Simulation summary

r2SCAN+rVV10 predicts that C₁₁H₁₆N₂O₂S (#2) has a distance to the next valence band of 0.13 eV.
r2SCAN+rVV10 predicts that C₁₅H₁₂BrNO₂S (#2) has a distance to the next valence band of 0.13 eV.
r2SCAN+rVV10 predicts that ordered BaTe₀.₇₅S₀.₂₅ (#47) has a distance to the next valence band of 0.00 eV.
r2SCAN+U gives CoO₆RhY₂ (#14) a distance to the next valence band of 0.00 eV.
r2SCAN+rVV10 predicts that AuCsS₃ (#15) has a distance to the next valence band of 0.00 eV.
r2SCAN predicts that BaLi₃N₃Re (#148) has a distance to the next valence band of 0.06 eV.
r2SCAN predicts that As₂Ga₂Sr (#194) has a distance to the next valence band of 1.14 eV.
r2SCAN+rVV10 gives Br₄GaNaTl₂ (#10) a distance to the next valence band of 1.96 eV.
r2SCAN+rVV10 gives C₁₄H₂₀O₈ (#5) a distance to the next valence band of 0.34 eV.
r2SCAN predicts that BiIn₃Na₄S₈ (#166) has a distance to the next valence band of 0.70 eV.
r2SCAN predicts that Li₃PaS₆Sn₂ (#12) has a distance to the next valence band of 1.14 eV.
r2SCAN+rVV10 gives ordered In₀.₂₅Al₀.₇₅Te (#186) a distance to the next valence band of 0.24 eV.